L12 Ni₃In (+2% uniaxial strain along [110], other dimensions held) was studied in DFT (PBEsol), where its wavenumber of the lowest-lying optical phonon at the Brillouin zone centre (negative if imaginary) equals 121.3 cm-1. In1 Ir2 Zr1 (Fm3̄m) was studied in PET-OMAD-S (machine-learned potential), where its wavenumber of the lowest-lying optical phonon at the Brillouin zone centre (negative if imaginary) equals 104.8 cm-1. Within DFT (PBEsol), Au1 Cd2 Ni1 (R3m) is found to have a wavenumber of the lowest-lying optical phonon at the Brillouin zone centre (negative if imaginary) of 47.81 cm-1. Within HSE06 hybrid DFT, Cu1 Ga1 Mg1 Pt1 (F4̄3m) is found to have a wavenumber of the lowest-lying optical phonon at the Brillouin zone centre (negative if imaginary) of 92.62 cm-1.